First-principles data

| compound | functional | remark | result |
|---|---|---|---|
| monolayer WSSe (Se side down) on Ca2N | r2SCAN+rVV10 with HSE06 band edges | this method failed a lab check: a barrier's change between two contacts, against spectra | electron barrier 0.415 eV; hole barrier 1.51 eV |
| VIr in contact with α-Ga₂O₃ (112̄0) | r2SCAN with HSE06 band edges | this method failed its lab check | electron barrier 0.88 eV; hole barrier 3.75 eV |
| Y3Si5 on Si(110), with segregated S | r2SCAN with HSE06 band edges | this method failed its lab check | electron barrier 0.51 eV; hole barrier 0.61 eV |
| Ni (001)/LiF (110) (rock salt structure) | r2SCAN+rVV10 with HSE06 band edges | - | electron barrier 5.47 eV |